Calculated properties

According to r²SCAN + SOC, Sr$_{3}$P$_{4}$ (space group Fdd2, #43) (remark: The undoped crystal's own electrons and holes change the coefficient by 10 μV/K or more up to 10¹⁸ per cm³ at 900 K, and the second set's often at heavier doping and lower temperature too. Those values hang on the gap, and on giving electrons and holes the same relaxation time. r2SCAN usually makes a gap too narrow. HSE06 gives these bands a gap of 1.49 eV) has an undoped a-axis Seebeck coefficient at 600 K of -443 uV/K, an undoped a-axis Seebeck coefficient at 900 K of -214 uV/K, a thermoelectric power of the undoped crystal parallel to the b axis at 600 K of -576 uV/K, a thermoelectric power of the undoped crystal parallel to the b axis at 900 K of -475 uV/K, an intrinsic S$_{cc}$(600 K) of -314 uV/K and an intrinsic S$_{cc}$(900 K) of -353 uV/K. According to r²SCAN + SOC, AgK$_{2}$Sb (space group Cmcm, #63) (remark: The undoped crystal's own electrons and holes change the coefficient by 10 μV/K or more up to 10¹⁸ per cm³ at 900 K, and the second set's often at heavier doping and lower temperature too. Those values hang on the gap, and on giving electrons and holes the same relaxation time. r2SCAN usually makes a gap too narrow. HSE06 gives these bands a gap of 1.67 eV) has an undoped a-axis Seebeck coefficient at 900 K of -580 uV/K, a thermoelectric power of the undoped crystal parallel to the b axis at 900 K of -378 uV/K and an intrinsic S$_{cc}$(900 K) of -733 uV/K.